{"compound": "monoclinic calcium tartrate", "space_group": "C2/c", "system": "H vacancy, frac. coords [0.23, 0.22, 0.89], Wyckoff symbol 8f", "method": "r2SCAN+rVV10 with HSE06 band edges", "emission linewidth at 300 K for hole capture by the -1 charge state [eV]": 0.92}
{"compound": "8H-zinc sulfide", "system": "antisite S on the Zn sublattice, 2b position, fractional coordinates 1/3, 2/3, 0.75", "method": "r2SCAN with HSE06 band edges", "emission linewidth at 300 K for hole capture by the -1 charge state [eV]": 0.54}